Computed values

K2BaCd2Te4 (potassium barium cadmium telluride) (C2/m, #12) by MACE-MPA-0+D3(BJ) (machine-learned potential) → formation enthalpy -0.9 eV per atom
rock-salt ThC (Fm-3m), no spin by r2SCAN meta-GGA → formation enthalpy -0.4 eV per atom; vs experimental value: ThC (cubic, Fm-3m): formation enthalpy -126.4 kJ/mol (298 K)
Ba2BiInS5 (barium bismuth indium sulfide) (Cmc21, #36) by HSE06 hybrid DFT → formation enthalpy -1.4 eV per atom
BiScIrO6 (bismuth scandium iridium oxide) (P321, #150) by r2SCAN+rVV10 → formation enthalpy -1.8 eV per atom
KInPuCl5 (P-1) by r2SCAN+U → formation enthalpy -2.0 eV per atom
ScHCl2 (P63/mmc, #194) by rev-vdW-DF2 → formation enthalpy -1.8 eV per atom
TlH2TeBr8 (P-1, #2) by r2SCAN+rVV10 → formation enthalpy -0.4 eV per atom
Ba2RuCdN (barium ruthenium cadmium nitride) (P4/mmm, #123) by r2SCAN meta-GGA → formation enthalpy -0.4 eV per atom
ScPd2Sb (Fm-3m) by PET-OMat-S (machine-learned potential) → formation enthalpy -0.8 eV per atom
Mg2GaWN4 (magnesium gallium tungsten nitride) (P-1, #2), spin-restricted by r2SCAN meta-GGA → formation enthalpy -0.7 eV per atom
Co2Sn3Se3 (cobalt tin selenide) (R-3, #148) by r2SCAN meta-GGA → formation enthalpy -0.3 eV per atom
La4AgGa12 intermetallic (Im-3m, #229) by r2SCAN meta-GGA → formation enthalpy -0.6 eV per atom